DFT results

crystal & space group & theory & computed energy gap for one spin direction [eV] \\
\hline
KEu4F10 & I4/m & HSE06 & 9.09 \\
FeLaNaO4 & I4mm, tetragonal & HSE06 & 2.54 \\
Cu6AlO8Cl & R-3m & HSE06 & 2.99 \\
MnSr3N3 & P63/m, hexagonal & HSE06 & 1.31 \\
LaCm2N3 & C2/m & HSE06 & 1.62 \\
U2EuCaO8 & R-3m, rhombohedral & HSE06 & 4.46 \\
Sr3CrNb2O9 & P-3m1 & HSE06 & 3.84 \\
VMn3S8 & P63mc, hexagonal & HSE06 & 1.61 \\
Mo10Rb3O30 & C2/m, monoclinic & HSE06 & 0.46 \\
Cu6Ba4F19 & I23, cubic & HSE06 & 6.56 \\
ScPt2Ba3O9 & P-3m1, trigonal & HSE06 & 2.41 \\
Ac3Zn2MnO9 & P-3m1 & HSE06 & 3.23 \\
AlMnBa2Te5 & Cmc21, orthorhombic & HSE06 & 1.95 \\
GaBaF6 & R-3m, rhombohedral & HSE06 & 9.68 \\
GaMgAg2S4 & I-4, tetragonal & HSE06 & 2.88 \\
Mn6TaO12 & R-3 & HSE06 & 5.14 \\
GaMn5Se8 & F-43m, cubic & HSE06 & 0.72 \\
Cs2IrI2Cl4 & I4/mmm & HSE06 & 2.49 \\
VMn3Li3S8 & R-3m, rhombohedral & HSE06 & 2.34 \\
Cu2Ag2F7 & Fd-3m, cubic & HSE06 & 4.24 \\
ReAg2RbCl8 & P-1, triclinic & HSE06 & 2.85 \\
Cu5Cl7 & P-1, triclinic & HSE06 & 3.73 \\
Cr4InSe8 & F-43m, cubic & HSE06 & 1.17 \\
Eu3SbO6 & R-3 & HSE06 & 4.97 \\